Computed values

CuBiSeCl2 (Cmcm)
functional: MACE-MPA-0+D3(BJ) (machine-learned potential)
volume of the conventional unit cell (Z = 4): 455.1 Å³

Au3Pd5Sn8 (Pm)
functional: MACE-MPA-0 (machine-learned potential)
cell volume (Z = 1): 350.1 Å³